Calculated properties

RbC [Immm] by HSE → unit cell volume (Z = 4) 244.9 Å³
Ta₃Nb₃B₄ [Amm2] by r²SCAN → volume of the unit cell 252.2 Å³, number of formula units Z 2, volume per atom 12.61 Å³
MgTiO₃ [Cmcm] by r²SCAN → cell volume 193.0 Å³, number of formula units Z 4
orthorhombic SnSe [Pnma] by LDA → unit-cell volume 205.2 Å³, number of formula units Z 4